First-principles data

formula & symmetry & theory & result \\
\hline
Fr₅Cl₂I₃ & C2/m, monoclinic & SOGGA & unit-cell volume (20 atoms) 1032 Å³ \\
xenotime YPO4 & I41/amd & BLYP & unit-cell volume 301.7 Å³; number of atoms in the cell 24 \\
cubic ZrC & - & DFT-LDA & unit-cell volume 99.42 Å³; number of atoms in the cell 8; volume per atom 12.43 Å³ \\
ZrSnSe₄ & I4̄, tetragonal & DFT (r2SCAN) & unit-cell volume 395.1 Å³; number of atoms in the cell 12; volume per atom 32.92 Å³ \\